First-principles data

Within an independent-particle absorption spectrum (r²SCAN, shifted to G0W0's gap), Ba3SnH2 (Cmcm) (gap: G0W0, wavelength: 1064, thickness: 500) is found to have a computed optical absorption edge minus bandgap of 0.01 eV, a polarization-dependent absorption edge shift of 0.69 eV, a linear absorption coefficient at a wavelength of 1064 nm of 2.12 per μm, a maximum theoretical power conversion efficiency (PCE) of a solar absorber layer 500 nm thick of 16.2 %, a refractive index at a wavelength of 1064 nm of 3.89 and a Δn(1064 nm) of 1.034. Within an independent-particle absorption spectrum (r²SCAN, shifted to HSE06's gap), monoclinic MgP4 (P2_1/c) (gap: HSE06, wavelength: 589, thickness: 500) is found to have a computed optical absorption edge minus bandgap of 0.64 eV, a refractive index at a wavelength of 589 nm of 3.34 and a Δn(589 nm) of 0.385. cubic AlSb (gap: HSE06, wavelength: 589, thickness: 500) was studied in an independent-particle absorption spectrum (r²SCAN+rVV10, shifted to HSE06's gap), where its computed optical absorption edge minus bandgap equals 0.61 eV, its refractive index at a wavelength of 589 nm equals 3.69 and its Δn(589 nm) equals 0.000. Measurements on it find a refractive index of 3.5 (at the band-gap energy). cubic ordered Sc0.25Ga0.75N (Pm-3m) (gap: HSE06, wavelength: 589, thickness: 500) was studied in an independent-particle absorption spectrum (r²SCAN, shifted to HSE06's gap), where its computed optical absorption edge minus bandgap equals 1.23 eV, its polarization-dependent absorption edge shift equals 0.00 eV, its linear absorption coefficient at a wavelength of 589 nm equals 0.14 per μm, its maximum theoretical power conversion efficiency (PCE) of a solar absorber layer 500 nm thick equals 7.6 %, its refractive index at a wavelength of 589 nm equals 2.85 and its Δn(589 nm) equals 0.000. CsYCdSe3 (Cmcm) (gap: own, wavelength: 589, thickness: 500) was studied in r²SCAN+rVV10, where its computed optical absorption edge minus bandgap equals 0.11 eV, its computed EP at the smallest direct gap equals 1.40 eV, its polarization-dependent absorption edge shift equals 0.07 eV, its linear absorption coefficient at a wavelength of 589 nm equals 0.00 per μm, its maximum theoretical power conversion efficiency (PCE) of a solar absorber layer 500 nm thick equals 7.6 % and its refractive index at a wavelength of 589 nm equals 2.58. monoclinic LuBO3 (C2/m) (gap: HSE06, wavelength: 400, thickness: 500) was studied in an independent-particle absorption spectrum (r²SCAN, shifted to HSE06's gap), where its computed optical absorption edge minus bandgap equals 0.75 eV, its polarization-dependent absorption edge shift equals 0.58 eV, its linear absorption coefficient at a wavelength of 400 nm equals 0.00 per μm, its maximum theoretical power conversion efficiency (PCE) of a solar absorber layer 500 nm thick equals 0.0 % and its Abbe's number equals 62.2. orthorhombic RbCuTiTe3 (Pnna) (gap: HSE06, wavelength: 589, thickness: 50) was studied in an independent-particle absorption spectrum (r²SCAN, shifted to HSE06's gap), where its computed optical absorption edge minus bandgap equals 0.19 eV, its refractive index at a wavelength of 589 nm equals 3.28 and its Δn(589 nm) equals 0.529. Within an independent-particle absorption spectrum (r²SCAN, shifted to HSE06's gap), Zn(HCO2)(OH) (Cc) (gap: HSE06, wavelength: 589, thickness: 500) is found to have a computed optical absorption edge minus bandgap of 0.14 eV, a polarization-dependent absorption edge shift of 0.09 eV, a linear absorption coefficient at a wavelength of 589 nm of 0.00 per μm, a maximum theoretical power conversion efficiency (PCE) of a solar absorber layer 500 nm thick of 0.0 %, a refractive index at a wavelength of 589 nm of 1.63 and a Δn(589 nm) of 0.168. Within an independent-particle absorption spectrum (r²SCAN+rVV10, shifted to HSE06's gap), orthorhombic CaHfO3 (Pnma) (gap: HSE06, wavelength: 589, thickness: 500) is found to have a computed optical absorption edge minus bandgap of 0.14 eV, a polarization-dependent absorption edge shift of 0.13 eV, a linear absorption coefficient at a wavelength of 589 nm of 0.00 per μm, a maximum theoretical power conversion efficiency (PCE) of a solar absorber layer 500 nm thick of 0.0 %, a refractive index at a wavelength of 589 nm of 1.99 and a Δn(589 nm) of 0.017. monoclinic KGeCl3 (P2_1/m) (gap: G0W0, wavelength: 589, thickness: 500) was studied in an independent-particle absorption spectrum (r²SCAN, shifted to G0W0's gap), where its computed optical absorption edge minus bandgap equals 0.02 eV, its refractive index at a wavelength of 589 nm equals 1.73 and its Δn(589 nm) equals 0.082. Within an independent-particle absorption spectrum (r²SCAN+rVV10, shifted to G0W0's gap), hexagonal InAlO3 (P6_3/mmc) is found to have a computed optical absorption edge minus bandgap of 0.43 eV. monoclinic LaB2O4Cl (C2) (gap: HSE06, wavelength: 589, thickness: 500) was studied in an independent-particle absorption spectrum (r²SCAN, shifted to HSE06's gap), where its computed optical absorption edge minus bandgap equals 0.06 eV, its polarization-dependent absorption edge shift equals 0.05 eV, its linear absorption coefficient at a wavelength of 589 nm equals 0.00 per μm, its maximum theoretical power conversion efficiency (PCE) of a solar absorber layer 500 nm thick equals 0.0 %, its refractive index at a wavelength of 589 nm equals 1.77 and its Δn(589 nm) equals 0.043.